sulvanite-type copper tantalum telluride
functional: r2SCAN+rVV10
conventional cell volume (Z = 1): 205.7 Å³

Sr8N4O in F-43m, No. 216
functional: vdW-DF-cx
volume of the unit cell: 1278 Å³
number of formula units Z: 4

K2H2Te in C2/c
functional: DFT-PBEsol
volume of the unit cell: 529.9 Å³
number of formula units Z: 4

LaPS in Pnma
functional: DFT (r2SCAN)
volume of the conventional unit cell: 560.6 Å³
number of atoms in the cell: 24